DFT results

CrNi4 in I4/m, #87
functional: MEAM (force field)
cell volume V (10 atoms): 110.8 Å³

MnInO3 in R3, #146
functional: r2SCAN+U
cell volume V (hexagonal axes): 344.4 Å³
number of formula units Z: 6

Hf2MnHg2 in I4/mmm, #139
functional: DFT (r2SCAN)
cell volume V (Z = 2): 191.4 Å³
volume per atom: 19.14 Å³

NaHoS2 in R-3m, #166
functional: DFT-PBEsol
remark: not the ground state
cell volume V (hexagonal axes): 262.4 Å³
number of formula units Z: 3

Ag2MgAlSe4 in I-4
functional: r2SCAN+rVV10
cell volume V: 402.2 Å³
number of formula units Z: 2

Cu7TlSn in P4/nmm, #129
functional: DFT (r2SCAN)
cell volume V: 279.9 Å³
number of atoms in the cell: 18
volume per atom: 15.55 Å³

SiGe in P6_3/mmc, #194
functional: DFT (LDA)
cell volume V: 68.97 Å³
number of formula units Z: 2
volume per atom: 17.24 Å³

cubic perovskite CaTiO3
functional: optB88-vdW
cell volume V: 58.11 Å³
number of atoms in the cell: 5

Y2MgZrO6 in P2_1/c, #14
functional: DFT (r2SCAN)
cell volume V: 244.0 Å³
number of atoms in the cell: 20
volume per atom: 12.20 Å³

FrRb2Ag3As2 in R-3m, #166
functional: DFT-PBEsol
cell volume V (hexagonal axes): 717.3 Å³
number of formula units Z: 3
volume per atom: 29.89 Å³

GaAl5N5As in R3, #146
functional: DFT (r2SCAN)
cell volume V (hexagonal axes, Z = 3): 438.1 Å³

GaAlO3 in R3, #146
functional: SevenNet-l3i5 (machine-learned potential)
cell volume V (hexagonal axes): 294.0 Å³
number of formula units Z: 6